Simulation summary

formula	space group	case	method	remark	magnetic moment [μ_B/atom]
GaEr₂Si	No. 26	-	r2SCAN+rVV10	4f moments left out	0.04
Ti8IrPt7Ge8	Pm	-	DFT-r2SCAN	-	0.00
Ga₂₀Pd₁₁U₄	No. 12	-	DFT-r2SCAN	-	0.00
Bi₃YO₆	No. 121	-	DFT-r2SCAN	-	0.00
Sn₂Au₂Sr	No. 129	-	DFT-r2SCAN	-	0.00
Fe₃MnSiB₄	No. 105	-	DFT-r2SCAN	-	0.80
GaInCo₄Y₄	No. 5	FM state	rMS-RPBEl	-	0.16
Sn₂V₃Nb₃	No. 155	-	DFT-r2SCAN	-	0.30